Simulation summary

Within r2SCAN+rVV10, BaMgH4 (Cmcm) is found to have a wavenumber of the lowest optical phonon at the Γ point of 76 cm-1, a max. Gamma-point phonon frequency (incl. LO/TO splitting) of 1497 cm-1 and an average frequency ω_avg of the polar lattice vibrations of 125 cm-1.
AgAsS2 (C2/c) was studied in r2SCAN+rVV10, where its wavenumber of the lowest optical phonon at the Γ point equals 25 cm-1 and its max. Gamma-point phonon frequency (incl. LO/TO splitting) equals 370 cm-1.
V2Te4O13 (P2_1/c) was studied in r2SCAN+D4, where its wavenumber of the lowest optical phonon at the Γ point equals 25 cm-1, its max. Gamma-point phonon frequency (incl. LO/TO splitting) equals 980 cm-1 and its minimum principal static dielectric constant ε_s,min equals 18.15.
CsLiHf2S5 (C2/m) was studied in r2SCAN+rVV10, where its wavenumber of the lowest optical phonon at the Γ point equals 16 cm-1 and its max. Gamma-point phonon frequency (incl. LO/TO splitting) equals 370 cm-1.
AuPO3 (C2221) was studied in r2SCAN+rVV10, where its wavenumber of the lowest optical phonon at the Γ point equals 61 cm-1 and its max. Gamma-point phonon frequency (incl. LO/TO splitting) equals 1214 cm-1.
Sr3As14 (P2_1/c) was studied in r2SCAN+rVV10, where its wavenumber of the lowest optical phonon at the Γ point equals 31 cm-1 and its max. Gamma-point phonon frequency (incl. LO/TO splitting) equals 270 cm-1.
Within r2SCAN+rVV10, K2SiSb2 (Ibam) is found to have a wavenumber of the lowest optical phonon at the Γ point of 51 cm-1 and a max. Gamma-point phonon frequency (incl. LO/TO splitting) of 366 cm-1.
Within r2SCAN+rVV10, PbSn2SeS2 (I4/mmm) is found to have a wavenumber of the lowest optical phonon at the Γ point of -90 cm-1 and an ω_max(Γ) without LO-TO splitting of 191 cm-1.
Tl2CdSiTe4 (I-42m) was studied in r2SCAN+rVV10, where its wavenumber of the lowest optical phonon at the Γ point equals 26 cm-1 and its max. Gamma-point phonon frequency (incl. LO/TO splitting) equals 347 cm-1.
ThCu2P2 (P-3m1) was studied in r2SCAN+rVV10, where its wavenumber of the lowest optical phonon at the Γ point equals 86 cm-1, its max. Gamma-point phonon frequency (incl. LO/TO splitting) equals 340 cm-1 and its average frequency ω_avg of the polar lattice vibrations equals 159 cm-1.
Within r2SCAN+rVV10, Zr2AsPo2 (R-3m) is found to have a wavenumber of the lowest optical phonon at the Γ point of 56 cm-1 and an ω_max(Γ) without LO-TO splitting of 239 cm-1.
Within r2SCAN+rVV10, K2NiTe2 (Immm) is found to have a wavenumber of the lowest optical phonon at the Γ point of 50 cm-1 and a max. Gamma-point phonon frequency (incl. LO/TO splitting) of 246 cm-1.
Cu3AuB4Se8 (P-4) was studied in r2SCAN+rVV10, where its wavenumber of the lowest optical phonon at the Γ point equals 37 cm-1 and its max. Gamma-point phonon frequency (incl. LO/TO splitting) equals 624 cm-1.